Br4 Cs1 I1 (space group C2/c) was studied in r²SCAN+rVV10, where its mean atomic volume equals 37.5 A^3/atom.
Within HSE06, MgGeAs2 (magnesium germanium arsenide) (space group Pna21) is found to have a mean atomic volume of 24.8 A^3/atom.